Calculated properties

Crystal; Symmetry; Case; Method; Remark; Result
HfNH; F-43m; -; PET-OMAD-S+D3(BJ) (machine-learned potential); -; formation enthalpy -1.35 eV/atom
Al(SeO4)F; C2/c; at T = 300 K; DFT (r2SCAN); -; "median mean free path Λ of thermal energy carriers 18 nm; median group velocity vg of the heat carriers 3.2 km s⁻¹; τ_median of heat-conducting phonons 5.8 ps"
Sr2AuSi; P2_1/m; -; DFT (r2SCAN); -; "ħω_p 2.63 eV; square root of the mean-square Fermi velocity 3.80 ×10⁵ m/s; electrical resistivity times electron MFP 28.3 ×10⁻¹⁶ Ω m²; ωp,min 1.80 eV; maximum plasma frequency 3.50 eV; best-axis ρλ 17.1 ×10⁻¹⁶ Ω m²"
In2SiO5; Pnnm; -; DFT (r2SCAN); -; "αe 1.60; polaron binding energy for electrons 108 meV; electron polaron effective mass 0.48 m₀; effective longitudinal optical phonon frequency 66 meV"
PrTaO4; P2_1/c; -; hybrid DFT (HSE06); 4f levels left out; calculated band-gap energy 5.18 eV
Ba2Rh3IrGe4; P-4m2; -; DFT (r2SCAN); -; "electron occupation of the 4s subshell per germanium atom 1.6; DOS-weighted average of E − EF over occupied Ge 4s states -8.99 eV; electron occupation of the 4p subshell per germanium atom 3.0; DOS-weighted average of E − EF over occupied Ge 4p states -3.37 eV"
SrRh2Sn4; Pnma; -; DFT (r2SCAN); -; "NN Rh–Sn separation 2.71 Å; NN Sr–Sn separation 3.20 Å"
ordered In0.5GaAl0.5O3; C2/c; -; DFT (r2SCAN); -; "effective electron mass in the b direction 0.28 m₀; effective electron mass at 21° to the c direction 0.30 m₀; me* at 21° from the (100) plane normal 0.31 m₀"